orthorhombic Zr5In2Ge2 (zirconium indium germanide) (Cmce) / r²SCAN / average interband contribution to Im(ε) in the 800–2500 nm range: 31
orthorhombic Sm-Rh-In compound SmRhIn2 (Cmcm) / r²SCAN / average interband contribution to Im(ε) in the 800–2500 nm range: 29
Ba3Pd8Au (R3m) / r²SCAN / average interband contribution to Im(ε) in the 800–2500 nm range: 22
orthorhombic Ti3Nb2B6 (titanium niobium boride) (Cmmm) / r²SCAN / average interband contribution to Im(ε) in the 800–2500 nm range: 26
rhombohedral Sc-Ir-Ag compound Sc4Ir3Ag (R-3m) / r²SCAN / average interband contribution to Im(ε) in the 800–2500 nm range: 40
monoclinic Ba2LaAl2P4 (barium lanthanum aluminum phosphide) (C2/m) / r2SCAN+rVV10 / average interband contribution to Im(ε) in the 800–2500 nm range: 6.0
BaMgZnSn2 (I-4m2) / r²SCAN / average interband contribution to Im(ε) in the 800–2500 nm range: 18
tetragonal LaPd4Te2 (lanthanum palladium telluride) (P42/mnm) / r²SCAN / average interband contribution to Im(ε) in the 800–2500 nm range: 21